First-principles data

At the MACE-MPA-0+D3(BJ) (machine-learned potential) level, trigonal LaScTe$_{3}$ in P3m1 (remark: doubtful: it relaxed to a cell whose proportions differ from the given one's by over 8%) shows a unit cell volume of 186.3 Å³ and a number of formula units Z of 1.

According to r2SCAN, tetragonal BaMnAs in P4/nmm (remark: doubtful: it relaxed to a cell whose proportions differ from the given one's by over 8%) has a unit cell volume of 183.6 Å³ and a number of formula units Z of 2.

According to r2SCAN+rVV10, rhombohedral Ba$_{2}$AuO$_{2}$I in R-3m has a unit cell volume (hexagonal axes, 18 atoms) of 508.5 Å³.

At the r2SCAN level, Li9B3Sb2 in C2/m shows a unit cell volume (Z = 2) of 422.5 Å³.

At the rev-vdW-DF2 level, anosovite-type Ta$_{3}$N$_{5}$ shows a unit cell volume of 411.8 Å³ and a number of atoms in the cell of 32.

At the r2SCAN level, Ti2Ag2InGa in P-6m2 shows a unit cell volume of 105.1 Å³, a number of formula units Z of 1 and a volume per atom of 17.51 Å³.

According to PBEsol, Pt7Zn in Fm-3m has a unit cell volume of 473.3 Å³ and a number of formula units Z of 4.

According to MACE-MPA-0+D3(BJ) (machine-learned potential), orthorhombic Cs$_{3}$RbCa$_{2}$H$_{8}$ in Amm2 has a unit cell volume of 610.7 Å³, a number of formula units Z of 2 and a volume per atom of 21.81 Å³.

According to MACE-MPA-0 (machine-learned potential), cubic LiHfIrGe in F-43m has a unit cell volume of 242.5 Å³ and a number of formula units Z of 4.

At the MACE-MPA-0 (machine-learned potential) level, MgZrO3 in R-3 shows a unit cell volume (hexagonal axes, Z = 6) of 362.3 Å³ and a volume per atom of 12.08 Å³.

At the r2SCAN level, tetragonal TlInSe$_{2}$ in I4/mcm shows a unit cell volume of 461.6 Å³, a number of atoms in the cell of 16 and a volume per atom of 28.85 Å³.

At the PET-OMAD-S (machine-learned potential) level, orthorhombic Se$_{2}$MoO$_{9}$ in Cmmm shows a unit cell volume of 311.7 Å³ and a number of atoms in the cell of 24.

At the PBEsol level, CsAgPo in P4/nmm shows a unit cell volume (Z = 2) of 218.3 Å³.

According to r2SCAN, tetragonal YCd$_{4}$SbO$_{4}$ in P4/mmm has a unit cell volume (10 atoms) of 178.8 Å³.

At the PBEsol level, rhombohedral YThSe$_{2}$ in R-3m shows a unit cell volume (hexagonal axes) of 289.2 Å³ and a number of formula units Z of 3.

At the r2SCAN level, Hf2IrAl3 in R-3m shows a unit cell volume (hexagonal axes, Z = 3) of 298.8 Å³.